First-principles data

titanium tantalum carbide (Ti3Ta3C4) (space group P3m1, No. 156) / optPBE-vdW / volume of the unit cell (10 atoms) 130.4 Å³ / volume per atom 13.04 Å³
tetragonal barium molybdate / r2SCAN+D4 / unit cell volume (24 atoms) 398.2 Å³ / volume per atom 16.59 Å³
TaRhNi2 (space group P4/mmm) / r²SCAN / cell volume V (4 atoms) 51.47 Å³
PuAl3 (space group Pm-3m) / rVV10 / volume of the unit cell 77.46 Å³ / number of formula units Z 1
titanium zirconium oxide (TiZrO4) (space group C2/m, No. 12) / PET-OMat-S (machine-learned potential) / unit cell volume 327.3 Å³ / number of atoms in the cell 24 / volume per atom 13.64 Å³
cesium cadmium antimonide (CsCdSb) (space group P6_3/mmc, No. 194) / HSE06 / unit-cell volume (Z = 2) 246.8 Å³
zirconium platinum iridium silicide (Zr2PtIr3Si4) (space group P-4m2, No. 115) / AM05 / conventional cell volume 155.5 Å³ / number of formula units Z 1
Y4ScAu5 (space group P4/mmm) / r²SCAN / cell volume V (Z = 1) 223.0 Å³
intermetallic NbV (space group Cmmm, No. 65) / vdW-DF-cx / volume of the conventional unit cell (4 atoms) 61.96 Å³
intermetallic PdIn3Bi3 (space group I4mm, No. 107) / PET-MAD-S 1.6 (machine-learned potential) / cell volume V (14 atoms) 368.9 Å³
Be4Se3S (space group Amm2, No. 38) / r²SCAN / conventional cell volume (16 atoms) 275.9 Å³
Ba2SrWO6 (space group C2/m) / r²SCAN / unit cell volume 316.8 Å³ / number of formula units Z 2
TiMoCo2Si2 (space group Pmn21) / r2SCAN+rVV10 / unit cell volume (12 atoms) 149.0 Å³ / volume per atom 12.42 Å³
CsTiSeS2 (space group P-1) / PBEsol / unit-cell volume (10 atoms) 302.7 Å³
MgCu2GeTe4 (space group I-42m, No. 121) / LDA / unit cell volume 435.3 Å³ / number of atoms in the cell 16 / volume per atom 27.21 Å³
Hf4Ge3C (space group Pm-3m, No. 221) / PET-OMAD-S (machine-learned potential) / cell volume 140.6 Å³ / number of formula units Z 1